According to HSEsol, cubic Laves phase HoPt₂ has a formation energy of -1.25 eV per atom.
According to r2SCAN, tetragonal La1 O2 Pr1 Te1 (I4mm, tetragonal) has a formation energy of -3.22 eV per atom.
According to r²SCAN+rVV10, trigonal Al1 N1 Sn1 (P-3m1, trigonal) has a formation energy of -0.57 eV per atom.
At the r2SCAN level, gamma-Nb4N3 (I4/mmm) shows a formation energy of -1.18 eV per atom.
According to PBEsol, tetragonal Ag1 Hg1 Li1 Si1 Te4 (I-4, tetragonal) has a formation energy of -0.24 eV per atom.
At the SOGGA level, rhombohedral Hf2 N8 Ti5 Zr1 (R3m, rhombohedral) (remark: doubtful: it includes the strain energy of another functional's geometry) shows a formation energy of -1.92 eV per atom.
According to r2SCAN, Sc4Ni3C5 (C2/m) has a formation energy of -0.40 eV per atom.
At the vdW-DF3-opt1 level, Sn2GeTe6 (P-3m1) shows a formation energy of -0.09 eV per atom.
At the r2SCAN level, Pd8CuGa2 (Immm) shows a formation energy of -0.36 eV per atom.
According to r2SCAN, tetragonal Ge2 Mn2 Pr1 (I4/mmm, tetragonal) has a formation energy of -0.62 eV per atom.
At the r²SCAN+D4 level, KCuGaBO4 (I-4) shows a formation energy of -1.77 eV per atom.
At the SevenNet-0 (machine-learned potential) level, ZrCuSi (P63/mmc) shows a formation energy of -0.64 eV per atom.
At the r2SCAN level, tetragonal Al1 Sc2 Zr1 (P4/mmm, tetragonal) shows a formation energy of -0.24 eV per atom.
According to r²SCAN+rVV10, Cs3NaU2Te6 (C2/m) has a formation energy of -1.22 eV per atom.
According to r2SCAN, NaCaIn4 (P-6m2) has a formation energy of -0.42 eV per atom.
According to rVV10, hexagonal Ge6 Ni6 U1 (P6/mmm, hexagonal) has a formation energy of -0.21 eV per atom.
At the PBEsol level, BaLa5S8 (I-4) shows a formation energy of -2.25 eV per atom.
According to r2SCAN, monoclinic Ba3 P4 Sb2 (P2₁/c, monoclinic) has a formation energy of -0.90 eV per atom.
According to r²SCAN+rVV10, triclinic C₁₂H₁₀Cl₂N₂O₆ (P-1, triclinic) has a formation energy of -0.47 eV per atom.
At the r2SCAN level, chalcopyrite magnesium silicon arsenide shows a formation energy of -0.42 eV per atom.
At the r2SCAN level, La2MgPd4Ga3 (P-4m2) shows a formation energy of -0.82 eV per atom.
At the PBEsol level, monoclinic La2 Na1 O6 Ta1 (P2₁/c, monoclinic) shows a formation energy of -3.13 eV per atom.
According to r2SCAN, tetragonal Mo2 Ru1 Ti2 (I4/mmm, tetragonal) has a formation energy of -0.45 eV per atom.
According to rVV10, ZrTeHCl (R3m) has a formation energy of -1.14 eV per atom.